r2SCAN+rVV10 run on KHg2(SO3)Cl3 [Cmc21] finished: volume of the unit cell (40 atoms) = 843.6 Å³
r2SCAN+rVV10 run on orthorhombic TlAgCdSe2 [No. 62] finished: volume of the unit cell (Z = 4) = 531.4 Å³
DFT (r2SCAN) run on cubic Ni6ZnAl [No. 225] finished: volume of the unit cell = 352.0 Å³, number of atoms in the cell = 32, volume per atom = 11.00 Å³
GFN1-xTB (tight binding) run on cubic GeC7 [No. 215] finished: volume of the unit cell = 57.07 Å³, number of formula units Z = 1
PET-MAD-S 1.6 (machine-learned potential) run on tetragonal Nb3ZnIn2 [No. 123] finished: volume of the unit cell (6 atoms) = 110.4 Å³
DFT (LDA) run on monoclinic MgZnSi2P4 [No. 8] finished: volume of the unit cell = 309.8 Å³, number of formula units Z = 2
DFT (r2SCAN) run on orthorhombic HfTaZnGa4Ge [No. 25] finished: volume of the unit cell (8 atoms) = 128.5 Å³
DFT (r2SCAN) run on InGa4AsBi4 [R3m] finished: volume of the unit cell (hexagonal axes, 30 atoms) = 941.6 Å³